Computed values

With SevenNet-l3i5 (machine-learned potential), we obtain for FeCoPdAu (Pmmm) a volume of the conventional unit cell (4 atoms) of 56.97 Å³.
Calculations on SrMgPd2Hg (F222) with r²SCAN yield a volume of the conventional unit cell (Z = 4) of 445.8 Å³ and a volume per atom of 22.29 Å³.
Calculations on Cd2HgZnTe4 (P3m1) with Stillinger-Weber (force field) yield a volume of the conventional unit cell of 258.9 Å³ and a number of formula units Z of 1.
Calculations on KNaSmTaO5 (P4/nmm) with r²SCAN yield a volume of the conventional unit cell (18 atoms) of 266.4 Å³.